First-principles data

| Formula | Symmetry | System | Functional | Remark | Result | observed |
|---|---|---|---|---|---|---|
| orthorhombic CaHfS3 | Cmcm, #63 | gap: HSE06, wavelength: 589, thickness: 500 | an independent-particle absorption spectrum (PBEsol, shifted to HSE06's gap) | - | calculated absorption onset offset E_onset − Eg 0.75 eV; index of refraction n for 589 nm light 3.27; Δn at 589 nm 0.520 | - |
| orthorhombic PbSe | Cmcm, #63 | gap: HSE06, wavelength: 589, thickness: 500 | an independent-particle absorption spectrum (r2SCAN+rVV10, shifted to HSE06's gap) | - | calculated absorption onset offset E_onset − Eg 0.04 eV; spread of the absorption onset energy E_onset between polarisations 0.50 eV; α(589 nm) 18.96 per μm; maximum theoretical power conversion efficiency (PCE) of a solar absorber layer 500 nm thick 31.6 %; index of refraction n for 589 nm light 4.98; Δn at 589 nm 0.734 | PbSe (Fm-3m): refractive index 4.59 (298 K, wavelengths above 3 um) |
| orthorhombic K2NaGaP2 | Ibam, #72 | gap: HSE06, wavelength: 589, thickness: 500 | an independent-particle absorption spectrum (r2SCAN, shifted to HSE06's gap) | - | calculated absorption onset offset E_onset − Eg 0.19 eV; spread of the absorption onset energy E_onset between polarisations 0.15 eV; α(589 nm) 0.00 per μm; maximum theoretical power conversion efficiency (PCE) of a solar absorber layer 500 nm thick 13.6 %; index of refraction n for 589 nm light 2.81; Δn at 589 nm 0.182 | - |
| trigonal K3ICl4 | P-3m1, #164 | gap: HSE06, wavelength: 589, thickness: 500 | an independent-particle absorption spectrum (PBE, shifted to HSE06's gap) | - | calculated absorption onset offset E_onset − Eg 1.48 eV; spread of the absorption onset energy E_onset between polarisations 0.07 eV; α(589 nm) 0.00 per μm; maximum theoretical power conversion efficiency (PCE) of a solar absorber layer 500 nm thick 0.0 %; Abbe number Vd 22.8 | - |
| monoclinic WSb2O6 | Pc, #7 | gap: HSE06, wavelength: 1310, thickness: 500 | an independent-particle absorption spectrum (r2SCAN, shifted to HSE06's gap) | - | calculated absorption onset offset E_onset − Eg 0.45 eV; spread of the absorption onset energy E_onset between polarisations 0.08 eV; α(1310 nm) 0.00 per μm; maximum theoretical power conversion efficiency (PCE) of a solar absorber layer 500 nm thick 2.7 %; index of refraction n for 1310 nm light 2.32; Δn at 1310 nm 0.154 | WSb2O6 (tungstibite, P21212): refractive index 2.285 (single crystal, at 589 nm, least principal value) |
| tetragonal LiGaCl4 | I-4, #82 | gap: HSE06, wavelength: 589, thickness: 500 | an independent-particle absorption spectrum (r2SCAN+rVV10, shifted to HSE06's gap) | - | calculated absorption onset offset E_onset − Eg 0.02 eV; index of refraction n for 589 nm light 1.69; Δn at 589 nm 0.002 | - |
| rhombohedral MgTiCl6 | R3, #146 | gap: G0W0, wavelength: 238, thickness: 500 | an independent-particle absorption spectrum (r2SCAN+rVV10, shifted to G0W0's gap) | - | calculated absorption onset offset E_onset − Eg 0.00 eV; index of refraction n for 238 nm light 2.20; Δn at 238 nm 0.740 | - |
| orthorhombic KLi2As | Pmmn, #59 | gap: HSE06, wavelength: 589, thickness: 500 | an independent-particle absorption spectrum (PBE, shifted to HSE06's gap) | - | calculated absorption onset offset E_onset − Eg 0.17 eV; spread of the absorption onset energy E_onset between polarisations 0.89 eV; α(589 nm) 3.62 per μm; maximum theoretical power conversion efficiency (PCE) of a solar absorber layer 500 nm thick 26.5 % | - |
| triclinic NbOBr2 | P-1, #2 | gap: HSE06, wavelength: 589, thickness: 500 | an independent-particle absorption spectrum (r2SCAN, shifted to HSE06's gap) | - | calculated absorption onset offset E_onset − Eg 0.32 eV; α(589 nm) 1.71 per μm; maximum theoretical power conversion efficiency (PCE) of a solar absorber layer 500 nm thick 13.3 % | - |
| triclinic NaZn3GaO5 | P1, #1 | gap: HSE06, wavelength: 589, thickness: 500 | an independent-particle absorption spectrum (r2SCAN, shifted to HSE06's gap) | - | calculated absorption onset offset E_onset − Eg 0.03 eV; spread of the absorption onset energy E_onset between polarisations 0.07 eV; α(589 nm) 0.00 per μm; maximum theoretical power conversion efficiency (PCE) of a solar absorber layer 500 nm thick 3.1 %; index of refraction n for 589 nm light 1.89; Δn at 589 nm 0.005 | - |
| NbOCl2 | C2 | gap: G0W0, wavelength: 589, thickness: 500 | an independent-particle absorption spectrum (r2SCAN+rVV10, shifted to G0W0's gap) | - | calculated absorption onset offset E_onset − Eg 0.16 eV; index of refraction n for 589 nm light 2.34; Δn at 589 nm 0.602 | - |
| tetragonal AgTcO2F4 | P-42_1m, #113 | gap: HSE06, wavelength: 589, thickness: 500 | an independent-particle absorption spectrum (r2SCAN, shifted to HSE06's gap) | - | calculated absorption onset offset E_onset − Eg 0.42 eV; index of refraction n for 589 nm light 2.13; Δn at 589 nm 0.034 | - |
| monoclinic P4O9 | Pm, #6 | gap: own, wavelength: 589, thickness: 500 | r²SCAN | - | calculated absorption onset offset E_onset − Eg 0.40 eV; calculated Kane energy EP of the lowest direct interband transition 1.75 eV; index of refraction n for 589 nm light 1.76; Δn at 589 nm 0.164 | - |
| tetragonal CsAuI3 perovskite | - | gap: HSE06, wavelength: 589, thickness: 500 | an independent-particle absorption spectrum (r2SCAN+rVV10, shifted to HSE06's gap) | - | calculated absorption onset offset E_onset − Eg 0.03 eV; spread of the absorption onset energy E_onset between polarisations 0.57 eV; maximum theoretical power conversion efficiency (PCE) of a solar absorber layer 500 nm thick 24.3 %; Δn at 589 nm 1.470 | - |
| CdCN2 | R-3m | gap: HSE06, wavelength: 589, thickness: 500 | an independent-particle absorption spectrum (r2SCAN, shifted to HSE06's gap) | - | calculated absorption onset offset E_onset − Eg 1.14 eV; spread of the absorption onset energy E_onset between polarisations 0.16 eV; α(589 nm) 0.00 per μm; maximum theoretical power conversion efficiency (PCE) of a solar absorber layer 500 nm thick 0.0 %; index of refraction n for 589 nm light 2.07; Δn at 589 nm 0.733 | - |
| CaTeF6 | P1 | gap: HSE06, wavelength: 589, thickness: 500 | an independent-particle absorption spectrum (r2SCAN+rVV10, shifted to HSE06's gap) | - | calculated absorption onset offset E_onset − Eg 0.28 eV; index of refraction n for 589 nm light 1.61; Δn at 589 nm 0.095 | - |
| rhombohedral NbTeI | R3m, #160 | - | an independent-particle absorption spectrum (r2SCAN+rVV10, shifted to G0W0's gap) | - | calculated absorption onset offset E_onset − Eg 0.53 eV | - |
| monoclinic TeSe2 | C2, #5 | gap: own, wavelength: 589, thickness: 500 | an independent-particle absorption spectrum (r2SCAN, shifted to r2SCAN+D4's gap) | - | calculated absorption onset offset E_onset − Eg 0.10 eV; spread of the absorption onset energy E_onset between polarisations 0.26 eV; α(589 nm) 39.13 per μm; maximum theoretical power conversion efficiency (PCE) of a solar absorber layer 500 nm thick 25.7 %; index of refraction n for 589 nm light 4.72; Δn at 589 nm 1.311 | - |
| monoclinic Tl2PdI4Br2 | Pc, #7 | gap: HSE06, wavelength: 589, thickness: 500 | an independent-particle absorption spectrum (r2SCAN+rVV10, shifted to HSE06's gap) | - | calculated absorption onset offset E_onset − Eg 0.17 eV; spread of the absorption onset energy E_onset between polarisations 0.12 eV; α(589 nm) 53.36 per μm; maximum theoretical power conversion efficiency (PCE) of a solar absorber layer 500 nm thick 24.7 %; index of refraction n for 589 nm light 2.26; Δn at 589 nm 0.601 | - |
| antifluorite Li2S | Fm-3m, #225 | gap: HSE06, wavelength: 589, thickness: 500 | an independent-particle absorption spectrum (r2SCAN, shifted to HSE06's gap) | - | calculated absorption onset offset E_onset − Eg 1.02 eV; spread of the absorption onset energy E_onset between polarisations 0.00 eV; α(589 nm) 0.00 per μm; maximum theoretical power conversion efficiency (PCE) of a solar absorber layer 500 nm thick 0.0 %; index of refraction n for 589 nm light 1.99; Δn at 589 nm 0.000 | - |
| trigonal ZrSnS4 | P-3m1, #164 | gap: HSE06, wavelength: 589, thickness: 500 | an independent-particle absorption spectrum (r2SCAN+rVV10, shifted to HSE06's gap) | - | calculated absorption onset offset E_onset − Eg 0.74 eV; index of refraction n for 589 nm light 3.11; Δn at 589 nm 0.354 | - |
| tetragonal Rb2WNF5 | I4mm, #107 | gap: HSE06, wavelength: 589, thickness: 500 | an independent-particle absorption spectrum (r2SCAN, shifted to HSE06's gap) | - | calculated absorption onset offset E_onset − Eg 0.44 eV; α(589 nm) 0.00 per μm; maximum theoretical power conversion efficiency (PCE) of a solar absorber layer 500 nm thick 0.0 %; index of refraction n for 589 nm light 1.58; Δn at 589 nm 0.194; Abbe number Vd 48.8 | - |
| monoclinic Pm2O3 | C2/m, #12 | gap: HSE06, wavelength: 589, thickness: 500 | an independent-particle absorption spectrum (PBE, shifted to HSE06's gap) | 4f levels left out | calculated absorption onset offset E_onset − Eg 0.29 eV; spread of the absorption onset energy E_onset between polarisations 0.18 eV; α(589 nm) 0.00 per μm; maximum theoretical power conversion efficiency (PCE) of a solar absorber layer 500 nm thick 0.0 %; index of refraction n for 589 nm light 2.09; Δn at 589 nm 0.046 | - |
| monoclinic KAuBr3 | C2/m, #12 | - | an independent-particle absorption spectrum (r2SCAN+rVV10, shifted to HSE06's gap) | - | calculated absorption onset offset E_onset − Eg 0.04 eV | - |